DFT results

crystal  space group  method  result
LaAl2  P6/mmm  r2SCAN  ratio of absorption cross-section to particle volume for a small sphere suspended in water at wavelengths of 400 to 700 nm 15 μm²/μm³; ratio of absorption cross-section to particle volume for a small sphere suspended in water at wavelengths of 700 to 1350 nm 5.7 μm²/μm³
InCo$_2$Ti$_3$  P4/mmm  r2SCAN  3d-projected local density of states at the Fermi level per eV per titanium atom 0.71; 3d-projected local density of states at the Fermi level per eV per cobalt atom 0.23; 5s-projected local density of states at the Fermi level per eV per indium atom 0.015; 5p-projected local density of states at the Fermi level per eV per indium atom 0.17
BiNa$_2$CsBr$_6$  R3  r2SCAN+rVV10  cesium electric field gradient (V$_{zz}$) 5.74 ×10²¹ V/m²; EFG asymmetry parameter η at the Cs site 0.00; magnitude of the Cs quadrupole coupling constant 0.476 MHz; highest zero-field quadrupole resonance frequency of the Cs nuclei 0.102 MHz; bismuth electric field gradient (V$_{zz}$) -4.35 ×10²¹ V/m²; EFG asymmetry parameter η at the Bi site 0.00
PtMgCe  P-62m  r2SCAN  logarithmic volume derivative of the magnetic moment 0.78; bulk modulus 73.2 GPa